## FeZn$_2$Al$_6$ (#189)
PBEsol+DMFT results
electronic heat capacity coefficient γ: 11.799 mJ/(mol K²)

## HfTa$_3$Ni$_2$ (#42)
r²SCAN results
energy above hull: 45 meV/atom
cohesive energy: 6.84 eV/atom
states at Fermi level: 0.99 per eV per atom
unenhanced Sommerfeld coefficient: 14.04 mJ/(mol K²)
density: 14.59 g/cm³
formation energy with spin-orbit coupling: -0.260 eV/atom

## Ni$_8$Ge$_2$P (#71)
r²SCAN results
energy above hull: 59 meV/atom
cohesive energy: 4.68 eV/atom
states at Fermi level: 0.53 per eV per atom
unenhanced Sommerfeld coefficient: 13.9 mJ/(mol K²)
density: 8.66 g/cm³

## CaPd$_8$Cu$_4$ (#139)
r²SCAN results
energy above hull: 6 meV/atom
cohesive energy: 4.13 eV/atom
states at Fermi level: 0.65 per eV per atom
unenhanced Sommerfeld coefficient: 19.8 mJ/(mol K²)
density: 9.79 g/cm³

## CaNb3Se6 (P63/mcm)
r²SCAN results
energy above hull: 0.0 meV/atom
cohesive energy: 4.96 eV/atom
states at Fermi level: 0.41 per eV per atom
unenhanced Sommerfeld coefficient: 9.7 mJ/(mol K²)
density: 5.55 g/cm³

## MgIn$_2$GeN$_4$ (#121)
PET-OMAD-S (machine-learned potential) results
lowest optical phonon at the zone centre (negative if imaginary): 131.5 cm⁻¹
mean linear thermal expansion coefficient at 300 K: 4.030 10⁻⁶/K
mean Grüneisen parameter at 300 K: 0.737
heat capacity at constant pressure at 300 K: 149.44 J/(mol K)
entropy at 298.15 K: 153.44 J/(mol K)

## MgNi$_2$Te$_3$ (#182), +0.8% biaxial strain in the (0001) plane
PBEsol+DMFT results
electronic heat capacity coefficient γ: 12.228 mJ/(mol K²)

## Co$_6$NiSn$_2$Si$_2$ (#156)
PBEsol+DMFT results
electronic heat capacity coefficient γ: 59.41 mJ/(mol K²)

## Sc$_4$PdAl$_{12}$ (#229)
r²SCAN results
energy above hull: 33 meV/atom
cohesive energy: 4.24 eV/atom
states at Fermi level: 0.26 per eV per atom
unenhanced Sommerfeld coefficient: 10.4 mJ/(mol K²)
density: 3.45 g/cm³

## Rb$_3$Mn$_2$Br$_7$ (#139)
harmonic phonons (r²SCAN, with PBEsol+U's Born charges) results
ratio of the lowest phonon gap's upper edge to its lower (1 if there is no gap) by r2SCAN: 1
zero-point energy by r2SCAN: 15.7 meV per atom
vibrational entropy at 298 K by r2SCAN: 614 J/(mol K)
harmonic heat capacity at 298 K by r2SCAN: 294 J/(mol K)

## Y2IrAgAl4 (Amm2, No. 38)
r²SCAN results
energy above hull: 61 meV/atom
cohesive energy: 4.76 eV/atom
states at Fermi level: 0.36 per eV per atom
unenhanced Sommerfeld coefficient: 6.80 mJ/(mol K²)
density: 6.31 g/cm³
formation energy with spin-orbit coupling: -0.681 eV/atom

## Sn3Bi3Sb (P-1)
r²SCAN+rVV10 results
energy above hull: 67 meV/atom
cohesive energy: 2.91 eV/atom
states at Fermi level: 0.48 per eV per atom
unenhanced Sommerfeld coefficient: 7.98 mJ/(mol K²)
density: 8.57 g/cm³
formation energy with spin-orbit coupling: 0.073 eV/atom

## Ti$_3$RuIr$_2$ (#123)
r²SCAN results
energy above hull: 49 meV/atom
cohesive energy: 6.64 eV/atom
states at Fermi level: 0.66 per eV per atom
unenhanced Sommerfeld coefficient: 9.36 mJ/(mol K²)
density: 11.81 g/cm³
formation energy with spin-orbit coupling: -0.867 eV/atom

## Th4GeTe4 (C2/m)
r²SCAN+rVV10 results
energy above hull: 4 meV/atom
cohesive energy: 5.69 eV/atom
states at Fermi level: 0.43 per eV per atom
unenhanced Sommerfeld coefficient: 9.00 mJ/(mol K²)
density: 8.43 g/cm³
formation energy with spin-orbit coupling: -1.302 eV/atom

## WCr$_2$, (001) surface slab, about 13 Å thick, with Mo for the outermost Cr
PBEsol+DMFT results
electronic heat capacity coefficient γ: 5.841 mJ/(mol K²)

## Mg3VN2Se2 (Pca21)
PET-MAD, harmonic, at constant volume, on a structure that the potential relaxed and DFT didn't results
harmonic heat capacity at 298 K by a learned potential: 165.6 J/(mol K)

## Ni$_6$In$_2$N (#225), (111) slab, 13.0 Å film
PBEsol+DMFT results
electronic heat capacity coefficient γ: 23.274 mJ/(mol K²)

## MnHf$_3$Se$_8$ (#166)
r²SCAN+rVV10 results
energy above hull: 50 meV/atom
cohesive energy: 5.04 eV/atom
states at Fermi level: 0.16 per eV per atom
unenhanced Sommerfeld coefficient: 4.4 mJ/(mol K²)
density: 6.81 g/cm³
formation energy with spin-orbit coupling: -1.281 eV/atom

## Hf$_2$V$_3$Al (#166)
r²SCAN results
energy above hull: 48 meV/atom
cohesive energy: 5.19 eV/atom
states at Fermi level: 1.00 per eV per atom
unenhanced Sommerfeld coefficient: 14.16 mJ/(mol K²)
density: 8.74 g/cm³
formation energy with spin-orbit coupling: -0.140 eV/atom

## IrCuO4 (Cmmm)
PBEsol+DMFT results
remark: doubtful: the run may have ended in a false, metastable or unconverged electronic or spin state
electronic heat capacity coefficient γ: 4.686 mJ/(mol K²)

## Mg$_5$Pt$_{10}$Si$_{16}$ (#216)
r²SCAN results
isochoric heat capacity (50 K): 161 J/(mol K)
isochoric heat capacity (100 K): 375 J/(mol K)
isochoric heat capacity (200 K): 601 J/(mol K)
isochoric heat capacity (298 K): 682 J/(mol K)
isochoric heat capacity (600 K): 747 J/(mol K)
isochoric heat capacity (1000 K): 763 J/(mol K)

## zinc-blende MgSe (#216), at 1.5 GPa
GGA-PBEsol results
mean linear thermal expansion coefficient at 300 K: 2.640 10⁻⁶/K
mean Grüneisen parameter at 300 K: 0.288
heat capacity at constant pressure at 300 K: 45.70 J/(mol K)
entropy at 298.15 K: 65.86 J/(mol K)
expt.: MgSe (rock salt, Fm-3m) at ambient pressure: heat capacity 47.98 J/(mol K) (298 K), standard entropy 62.76 J/(mol K) (298 K)

## YNi3Zn2 (Cmmm)
r²SCAN results
energy above hull: 0.0 meV/atom
cohesive energy: 3.89 eV/atom
states at Fermi level: 0.71 per eV per atom
unenhanced Sommerfeld coefficient: 10.08 mJ/(mol K²)
density: 7.64 g/cm³

## hexagonal close-packed Ni, +2.25% shear strain between [0001] and [1-100]
PBEsol+DMFT results
electronic heat capacity coefficient γ: 28.07 mJ/(mol K²)
expt.: unstrained Ni (Fm-3m): Sommerfeld coefficient 7.05 mJ/(mol K²) (heat capacity)

## Na$_4$BaCl$_6$ (#63)
r²SCAN+rVV10 results
isochoric heat capacity (50 K): 91 J/(mol K)
isochoric heat capacity (100 K): 191 J/(mol K)
isochoric heat capacity (200 K): 249 J/(mol K)
isochoric heat capacity (298 K): 263 J/(mol K)
isochoric heat capacity (600 K): 272 J/(mol K)
isochoric heat capacity (1000 K): 273 J/(mol K)

## Ag3RhBr2F6 (C2/m)
r²SCAN results
energy above hull: 0.0 meV/atom
cohesive energy: 3.08 eV/atom
states at Fermi level: 0.37 per eV per atom
unenhanced Sommerfeld coefficient: 10.4 mJ/(mol K²)
density: 5.63 g/cm³

## BaSn$_2$O$_2$(OH)$_2$ (#11)
r²SCAN+rVV10 results
isochoric heat capacity (50 K): 50.4 J/(mol K)
isochoric heat capacity (100 K): 90.9 J/(mol K)
isochoric heat capacity (200 K): 135.9 J/(mol K)
isochoric heat capacity (298 K): 162.0 J/(mol K)
isochoric heat capacity (600 K): 191.7 J/(mol K)
isochoric heat capacity (1000 K): 204.3 J/(mol K)

## ilmenite-type LiAsO3 (R-3), element: Li
r²SCAN+rVV10, harmonic results
ratio of the lowest phonon gap's upper edge to its lower (1 if there is no gap) by r2SCAN: 1
zero-point energy by r2SCAN: 83.3 meV per atom
vibrational entropy at 298 K by r2SCAN: 67.0 J/(mol K)
mean frequency of Li's vibrations by r2SCAN: 359 cm⁻¹
mean force constant of Li by r2SCAN: 56 N/m
root-mean-square displacement of Li along one axis at 0 K by r2SCAN: 0.0853 Å

## RuIrTaSe$_6$ (#31)
PET-MAD, harmonic, at constant volume, on a structure that the potential relaxed and DFT didn't results
harmonic heat capacity at 298 K by a learned potential: 212.4 J/(mol K)

## HfZrO$_4$ (#31)
r²SCAN results
lowest optical phonon at the zone centre (negative if imaginary): 89.36 cm⁻¹
mean linear thermal expansion coefficient at 300 K: 8.305 10⁻⁶/K
mean Grüneisen parameter at 300 K: 1.985
heat capacity at constant pressure at 300 K: 112.44 J/(mol K)
entropy at 298.15 K: 104.76 J/(mol K)

## AgAlTeSe (#24)
r²SCAN+rVV10 results
isochoric heat capacity (50 K): 41.6 J/(mol K)
isochoric heat capacity (100 K): 66.8 J/(mol K)
isochoric heat capacity (200 K): 86.8 J/(mol K)
isochoric heat capacity (298 K): 93.2 J/(mol K)
isochoric heat capacity (600 K): 98.0 J/(mol K)
isochoric heat capacity (1000 K): 99.2 J/(mol K)

## phenacite-type Li$_2$WO$_4$
r²SCAN results
isochoric heat capacity (50 K): 23.1 J/(mol K)
isochoric heat capacity (100 K): 51.1 J/(mol K)
isochoric heat capacity (200 K): 98.7 J/(mol K)
isochoric heat capacity (298 K): 125.3 J/(mol K)
isochoric heat capacity (600 K): 157.5 J/(mol K)
isochoric heat capacity (1000 K): 168.0 J/(mol K)